Within r²SCAN+rVV10, KSrP (P4/nmm) is found to have a net moment of 0.00 μB/formula unit.
Within DFT (PBE), neptunium arsenide (NpAs) (Pm-3m) is found to have a net moment of 3.97 μB/formula unit.
Within optPBE-vdW, GaMnRh2 (Fm-3m) (remark: other calculations of this phase find no net moment) is found to have a net moment of 4.12 μB/formula unit.
Within r²SCAN+rVV10, stannite Cu2HgSiTe4 (I-42m) is found to have a net moment of 0.00 μB/formula unit.
Within r2SCAN meta-GGA, Cu3Ir2 (P-3m1) is found to have a net moment of 0.00 μB/formula unit.
Co4F13K3 (I4/mmm) was studied in r2SCAN meta-GGA, where its net moment equals 0.00 μB/formula unit.
Au2GeS4Sr (I222) was studied in DFT (PBE), where its net moment equals 0.00 μB/formula unit.
As2Fe2K (I4/mmm) was studied in DFT-LDA (remark: other calculations of this phase find no net moment), where its net moment equals 1.27 μB/formula unit.
AgCo4Ni3 (P3m1) was studied in DFT-LDA (remark: another spin order may be lower), where its net moment equals 8.04 μB/formula unit.
As2Hf6Mn (P-62m) was studied in r2SCAN meta-GGA (remark: other calculations of this phase find no net moment), where its net moment equals 2.00 μB/formula unit.
LaLiSi (P4/nmm) was studied in optB86b-vdW, where its net moment equals 0.00 μB/formula unit.
CsYZnSe3 (Cmcm) was studied in r²SCAN+rVV10, where its net moment equals 0.00 μB/formula unit.
Within r²SCAN+rVV10, Cu4IS3 (P3m1) is found to have a net moment of 0.00 μB/formula unit.
Within r²SCAN+U, MoO6Ta2 (C2/m) is found to have a net moment of 0.00 μB/formula unit.
As9CaCo5FeNa2Ti3W3 (Cm) was studied in r2SCAN meta-GGA, where its net moment equals 0.00 μB/formula unit.
Within r2SCAN meta-GGA, Cu3InO6 (R-3m) (remark: the magnetic order is undecided) is found to have a net moment of 0.03 μB/formula unit.
BaBe3O4 (P6_322) was studied in r2SCAN meta-GGA, where its net moment equals 0.00 μB/formula unit.
Within r2SCAN meta-GGA, Al4La (I4/mmm) is found to have a net moment of 0.00 μB/formula unit.
B6C (R-3m) was studied in r2SCAN meta-GGA, where its net moment equals 0.00 μB/formula unit.
LiSeO3F (P1) was studied in r2SCAN meta-GGA, where its net moment equals 0.00 μB/formula unit.
Within r2SCAN meta-GGA, FeSiTi (Pnma) is found to have a net moment of 1.99 μB/formula unit.
AlCuS3Zn (C222_1) was studied in r2SCAN meta-GGA, where its net moment equals 0.00 μB/formula unit.
Within r2SCAN meta-GGA, CaBeO2 (P3121) is found to have a net moment of 0.00 μB/formula unit.
F6FeOV (Ima2) was studied in r²SCAN+U, where its net moment equals 0.00 μB/formula unit.
Within r²SCANh, Na2W2O7 (C2) is found to have a net moment of 0.00 μB/formula unit.
C6H14CuO8 (P2_1/c) was studied in r²SCAN+rVV10, where its net moment equals 1.00 μB/formula unit.
CdGeSe3 (C222) was studied in r²SCAN+rVV10, where its net moment equals 0.00 μB/formula unit.
ReTi6 (R-3) was studied in r2SCAN meta-GGA, where its net moment equals 0.00 μB/formula unit.
Co6FeNi (Amm2) was studied in r2SCAN meta-GGA, where its net moment equals 14.07 μB/formula unit.
Ba3Fe2O9Sn (P-3m1) was studied in rMS-RPBEl, where its net moment equals 8.00 μB/formula unit.
AlLuMn (Imma) was studied in BEEF-vdW, where its net moment equals 0.00 μB/formula unit.
hexagonal cadmium hydroxide was studied in r²SCAN+rVV10, where its net moment equals 0.00 μB/formula unit.